Calculated properties

barium iron niobate (Ba₂FeNbO₆) (space group P4/mmm) was studied in LDA (remark: other calculations of this phase find no net moment), where its magnetic moment per formula unit equals 4.17 μB.

Within r²SCAN, EuSiO3 (space group Pm-3m) is found to have a total magnetic moment of 6.95 μB/formula unit.

Within r²SCAN, BiClF₂ (space group P-3m1) is found to have a total magnetic moment of 0.00 μB per formula unit.

Cu₉CoBaSi₄ (space group C2/m) was studied in GGA-PBE, where its magnetic moment equals 0.00 μB per formula unit.

Within GGA-PBE, NiB2C2 (space group Pnnm) is found to have a magnetic moment of 0.00 μB per formula unit.

Within v2-sregTM, BaSrRuCdO6 (space group Cm) (remark: another spin order may be lower) is found to have a net magnetic moment of 2.01 μB per formula unit.

As2TeSe2 (space group C2) was studied in rev-vdW-DF2, where its total magnetic moment equals 0.00 μB per formula unit.

Within r2SCAN+U, Cr₁₂Ni₈TlCs₇O₄₈ (space group R3) (remark: the magnetic order is undecided) is found to have a total magnetic moment of 0.00 μB/formula unit.

BeSiP2 (space group I-42d) was studied in HSE, where its total spin moment equals 0.00 μB per formula unit.

Within r²SCAN, OsLa₄Si (space group P2₁/m) is found to have a magnetic moment of 0.00 μB per formula unit.

Within GGA-PBEsol, Pr₂SOTe (space group F222) (remark: another spin order may be lower) is found to have a magnetic moment of 4.0 μB per formula unit.

Within r2SCAN+rVV10, cotunnite-type europium(II) chloride is found to have a magnetic moment of 7.00 μB/formula unit.

Within PBE+U, WCrFeO₆ (space group P-42₁m) is found to have a total spin moment of 0.00 μB/formula unit.

LiReO4 (space group P-421m) was studied in r²SCAN, where its total spin moment per formula unit equals 0.00 μB.

Na2SrAl4Si4O16 (space group Iba2) was studied in r²SCAN, where its total spin moment equals 0.00 μB/formula unit.

In4Sb3N (space group P-43m) was studied in r²SCAN, where its total magnetic moment per formula unit equals 0.00 μB.

Within HSE, Ta₂Cd₄O₉ (space group P-3c1) is found to have a total spin moment of 0.00 μB/formula unit.

Within r2SCAN+U, TlCoCl3 (space group Pnma) is found to have a magnetic moment per formula unit of 0.00 μB.

Be₅MgSiC₄ (space group P-42m) was studied in r²SCAN, where its net moment per formula unit equals 0.00 μB.

ZnIn (space group Cmcm) was studied in r²SCAN, where its total magnetic moment equals 0.00 μB/formula unit.

Within r2SCAN+rVV10, Zr₂InSe₄ (space group P2/m) is found to have a net magnetic moment of 0.00 μB per formula unit.

Within r2SCAN+U+rVV10, K4Mn3Cl10 (space group I4/mmm) is found to have a total spin moment of 0.00 μB per formula unit.

CdIn4P4S (space group R3m) was studied in r2SCAN+rVV10, where its magnetic moment per formula unit equals 0.00 μB.

Within r2SCAN+rVV10, Pd₂CsSb (space group P6₃/mmc) is found to have a magnetic moment of 0.00 μB per formula unit.